Calculated properties

1. FeOCl (P2/c): BEEF-vdW total magnetic moment 0.00 μB per formula unit
2. KBeVO4 (I-4): r²SCAN total magnetic moment 0.00 μB per formula unit
3. Li3Ba3In (Cmcm): r²SCAN (remark: the magnetic order is undecided) magnetic moment per formula unit 0.49 μB
4. Sr3Y8CuF32 (P1): r²SCAN (remark: the magnetic order is undecided) total magnetic moment 1.00 μB/formula unit
5. TaVO4 (Cmmm): r²SCAN (remark: other calculations of this phase find no net moment) net magnetic moment 2.00 μB per formula unit
6. Li2CaMg4Al2N6 (P-1): r²SCAN net moment per formula unit 0.00 μB
7. Cs3TbS3 (C2/m): r²SCAN (remark: 4f moments left out) magnetic moment per formula unit 0.00 μB
8. Mn3Cu3ZnAl5 (P4mm): GGA-PBE (remark: another spin order may be lower) total spin moment 6.47 μB/formula unit
9. NaAg2SeI (Fmm2): r²SCAN+rVV10 magnetic moment per formula unit 0.00 μB
10. SrRhP (P63/mmc): GGA-PBEsol magnetic moment per formula unit 0.00 μB
11. LaAsP4 (P21/m): HSE net moment 0.00 μB/formula unit
12. TlV4Se5S3 (Cm): r²SCAN (remark: the magnetic order is undecided) total moment μ_tot 5.06 μB per formula unit
13. SrFe2O4 (P6322): r²SCAN+U net moment per formula unit 0.00 μB
14. CrFe4Si3 (Im-3m): GGA-PBE net magnetic moment 0.00 μB per formula unit
15. CeGdSi2Br2 (P3m1): r²SCAN+rVV10 magnetic moment 5.96 μB per formula unit
16. Zr2Tc (I4/mmm): GGA-PBEsol net magnetic moment 0.00 μB/formula unit
17. TaCrMn (Imma): DFT-LDA (remark: other calculations of this phase find no net moment) magnetic moment 0.66 μB/formula unit
18. BaNiMn2O6 (Cmcm): GGA-PBE total spin moment 0.00 μB per formula unit
19. Mn4Fe3S7 (Pmmn): GGA-PBEsol (remark: the magnetic order is undecided) total magnetic moment per formula unit 0.00 μB
20. Cs6Ge3Br2Cl10 (Cm): r²SCAN+rVV10 net magnetic moment 0.00 μB per formula unit
21. Ag3Au5S4 (P2/m): GGA-PBEsol total moment μ_tot 0.00 μB per formula unit
22. ZnMn4S5 (Imm2): r²SCAN magnetic moment 0.00 μB per formula unit
23. EuF3 (Pnma): revPBE+D3 total magnetic moment 6.0 μB per formula unit
24. γ-trisilicon tetranitride: r²SCAN total magnetic moment per formula unit 0.00 μB
25. gadolinium ditelluride (P4/nmm): WC (remark: other calculations of this phase find no net moment) total magnetic moment per formula unit 6.91 μB
26. SmScIr4 (F-43m): GGA-PBEsol (remark: another spin order may be lower) net moment m per formula unit 5.16 μ_B
27. Rh7Pt2 (P-31m): rev-vdW-DF2 net magnetic moment 0.00 μB per formula unit
28. MgFeO3 (R-3): BLYP (remark: other calculations of this phase find no net moment) net moment per formula unit 2.0 μB
29. Li2AgGaSiS5 (P21): HSE magnetic moment 0.00 μB/formula unit
30. TmAl3S6 (I422): r²SCAN (remark: 4f moments left out) total magnetic moment 0.00 μB/formula unit
31. 12R-plumbous iodide (R-3m): HSE06+D3 net magnetic moment 0.00 μB per formula unit
32. C10H6CuN4NiS4 (P42/mmc): r²SCAN+rVV10 magnetic moment per formula unit 0.00 μB